Simulation summary

r²SCAN shifted to the HSE06 gap predicts that Ga2TiO5 (P21) has a long-wavelength index of refraction of 2.00, an ε_inf of 3.99, a refractive index at 589 nm of 2.04, a zero-frequency electronic birefringence Δn(0) of 0.034, an optical birefringence at 589 nm of 0.037 and a V-number of 32.
r2SCAN meta-GGA predicts that the (110) surface of Li2PtSb (F-43m) has a work function of 4.10 eV.
r2SCAN meta-GGA predicts that C15 TaCo2 has a magnetisation μ_0M of 0.95 T and a spin polarization at the Fermi level of 28 %.
r2SCAN meta-GGA gives Cr1 Mg1 Ru2 (P4/mmm, no. 123) a maximum ρλ over the transport axes of 56.7 ×10⁻¹⁶ Ω m².
r²SCAN+rVV10 predicts that Pt1 Te1(0001) surface (R-3m, no. 166) (outermost layer Te, subsurface Pt) has a work function of 4.77 eV.
r²SCAN+rVV10 gives Rb2 S6 Sr2 U1 (C2/m, no. 12) an occupied S 3p band center relative to the valence band maximum of -1.28 eV.
HSE06 hybrid DFT predicts that Ni1 O6 Pa2 (Pnnm, no. 58) has a largest magnitude of the magnetisation integrated over one Ni-centred atomic sphere of 1.71 μB.
r²SCAN+U predicts that Al1 O4 W1 (C2/m, no. 12) has a mean net atomic charge of Al from Bader analysis of 2.60 e, a mean net atomic charge of W from Bader analysis of 2.83 e and a mean net atomic charge of O from Bader analysis of -1.36 e.
r²SCAN with HSE06 band edges predicts that the In_Cd defect in Cd1 P2 Si1 (I-42d, no. 122) (defect formation energy minimized over growth conditions) has a formation energy (E_F = E_g/2) of 0.01 eV.
r²SCAN+U+rVV10 gives Cl9 Cr2 Cs3 Na1 (P-3m1, no. 164) an electron density-of-states effective mass of 0.60 m_e, an effective conduction band density of states (300 K) of 1.2e+19 cm⁻³, an energy distance to the next-lowest conduction band with the same spin orientation of 0.18 eV, a ΔE from CBM to opposite-spin CBM of 2.25 eV, an effective hole mass of 2.3 m_e and a hole DOS effective mass of 2.0 m_e.
r2SCAN meta-GGA gives O6 Pb1 Sr2 Zr1 (P21/c, no. 14) a lattice vibrational free energy at 50 K of 53 meV atom⁻¹, a lattice vibrational free energy at 100 K of 50 meV atom⁻¹, a lattice vibrational free energy at 200 K of 38 meV atom⁻¹, a lattice vibrational free energy at 298 K of 17 meV atom⁻¹, a lattice vibrational free energy at 600 K of -86 meV atom⁻¹ and a lattice vibrational free energy at 1000 K of -279 meV atom⁻¹.
r²SCAN+rVV10 predicts that amorphous Ge50Si8Se42 (remark: a learned potential made the glass; its conductivities tend to be high) has a Cahill-Pohl lower limit to the thermal conductivity at 300 K of 0.42 W/m-K, a Cahill-Pohl minimum thermal conductivity at high temperature of 0.44 W/m-K, a P-wave velocity V_P of 3.22 km/s and a transverse speed of sound of 1.81 km/s.
r²SCAN+rVV10 predicts that Cu1 Ge1 La3 Se7 (P63, no. 173) has a pressure derivative of the band gap of -14.7 meV/GPa, a calculated volume deformation potential of the band gap a_V of 0.85 eV, a calculated dE_g^dir/d ln V of 0.78 eV and a bulk modulus of elasticity of 58.1 GPa.
r2SCAN meta-GGA predicts that Rh1 Sc1 Zr2 (P4mm, no. 99) has a Fermi-level density of states of 0.76 per eV per atom.
r²SCAN+U gives Br6 Hg1 In2 Np1 (R3, no. 146) a size of the spin moment per neptunium atom with spin-orbit interaction included of 2.86 μB.
r2SCAN meta-GGA predicts that As1 Na1 Sr1 (P-62m, no. 189) (remark: signs depend on the cell's orientation) has a nonlinear optical coefficient d11 of 18.5 pm/V.
BEEF-vdW predicts that mackinawite (FeS) (P4/nmm, no. 129) has a maximum atomic magnetic moment μ_max of 2.04 μB, a magnetisation μ_0M of 0.00 T, an absolute DOS spin polarization at E_F of 0.00 % and a ferromagnetic stabilization energy relative to the lowest competing magnetic order of -57 meV per magnetic atom. In experiments on FeS (hexagonal), the ordered moment is 4 μB (for Fe, neutron diffraction).
r2SCAN meta-GGA gives quadruple perovskite BiMn7O12(11-1) surface (Cm, no. 8) (outermost layer 2 O, subsurface O and 3 Mn and, on the other side, outermost layer 2 O, subsurface Mn4O2) a mean surface energy γ of 0.99 J/m2 and an average of the principal surface stresses (mean of both faces, tension positive) of 2.9 N/m.
r2SCAN meta-GGA gives Ru1 Ti2 W1 (P4/mmm, no. 123) a R(450 nm) of 54 %, a R(550 nm) of 55 %, a R(633 nm) of 56 % and a R(650 nm) of 56 %.
r2SCAN meta-GGA predicts that Co1 Ni3 Si8 (Pm-3m, no. 221) has an unscreened free-carrier plasma energy ħω_p of 4.77 eV, a ħω of the lowest plasmon of 20.40 eV, a percentage of solar radiation absorbed by an opaque slab of 51 %, a daylight transmission at 10 nm thickness of 34 % and an average interband contribution to Im(ε) in the 800–2500 nm range of 18.
DFT-LDA gives the Pt_Ag defect in Ag1 Au5 (P4/mmm, no. 123) (1 out of 4) a DOS near E_F (about ±0.4 eV) of 0.291 states/eV per atom.
r2SCAN meta-GGA predicts that ordered Mg0.5Hg0.5O (Pmmn, no. 59) (remark: doubtful: two programs disagree under PBEsol) has a mean nearest-neighbour (NN) spacing of 2.104 Å, a cell length b of 4.174 Å, a c of 7.411 Å and an average distance from the Hg site to its 6 nearest neighbors of 2.567 Å.
GW (G0W0@r²SCAN) gives spinel ZnIn2O4 (Fd-3m, no. 227) a calculated bandgap of 3.27 eV.
r²SCAN+rVV10 with HSE06 band edges predicts that the erbium oxyselenide (01-11)/CaGa4O7(110) heterointerface (remark: 4f levels left out) has a valence band step from CaGa4O7 to Er2O2Se of 2.63 eV and a conduction band step from CaGa4O7 to Er2O2Se of 1.12 eV.